First-principles data

formula	space group	method	remark	result
LiNa5O6	No. 155	r2SCAN	-	unit cell volume (hexagonal axes, 36 atoms) 431.0 Å³
Tl2BiSbTe4	P2/m	r²SCAN+rVV10	-	unit cell volume 272.1 Å³; number of atoms in the cell 8
HfInIrMg	No. 216	LDA	-	unit cell volume 271.0 Å³; number of formula units Z 4
ordered FeSn0.5Si0.5	No. 123	MS-B86bl	-	unit cell volume (4 atoms) 50.14 Å³
Y2RuZn2	Immm	r2SCAN	-	unit cell volume 201.6 Å³; number of atoms in the cell 10; volume per atom 20.16 Å³
CoRh	No. 166	MACE-MPA-0 (machine-learned potential)	-	unit cell volume (hexagonal axes, Z = 3) 77.76 Å³; volume per atom 12.96 Å³
ordered Ge0.5Si0.5O2	No. 82	PBE	-	unit cell volume (12 atoms) 191.0 Å³
KNaAu2Se2	Amm2	r²SCAN+D3(BJ)	-	unit cell volume 317.0 Å³; number of formula units Z 2
O6Ti2Zr	No. 8	r2SCAN	-	unit cell volume 208.1 Å³; number of formula units Z 2; volume per atom 11.56 Å³
wurtzite CdSe	P63mc	r2SCAN	-	unit cell volume 115.2 Å³; number of atoms in the cell 4; volume per atom 28.80 Å³
CeK2O8P2	No. 141	r²SCAN+D4	-	unit cell volume (52 atoms) 827.8 Å³
CoGeIrSi	No. 4	PET-OMat-S (machine-learned potential)	-	unit cell volume (Z = 2) 106.4 Å³; volume per atom 13.30 Å³
Li2MoN4Sr2	No. 2	PBEsol	-	unit cell volume (18 atoms) 316.3 Å³
PuSi	No. 62	r2SCAN	-	unit cell volume 179.3 Å³; number of formula units Z 4; volume per atom 22.41 Å³
FeSO4F	C2/c	SevenNet-0 (machine-learned potential)	not the ground state	unit cell volume (28 atoms) 348.8 Å³
Al5In	No. 123	PBEsol	-	unit cell volume (Z = 1) 106.6 Å³
ClGaS	No. 156	r²SCAN+D3(BJ)	-	unit cell volume 69.91 Å³; number of formula units Z 1
LiPZn	No. 216	r2SCAN	-	unit cell volume (12 atoms) 185.7 Å³
CHf4N3	No. 166	r2SCAN	-	unit cell volume (hexagonal axes, Z = 3) 283.9 Å³
TaRh3	P63/mmc	PBEsol	-	unit cell volume (Z = 2) 113.8 Å³
Ca2Ni3Si8	No. 38	r2SCAN	-	unit cell volume (Z = 2) 409.2 Å³
LiO3Zn2	No. 15	PBEsol	-	unit cell volume (48 atoms) 437.2 Å³; volume per atom 9.108 Å³
ThMnCuGe2	Cmme	r2SCAN	-	unit cell volume (Z = 4) 364.2 Å³
P2S6Sn	No. 146	HSE06	-	unit cell volume (hexagonal axes, 27 atoms) 702.0 Å³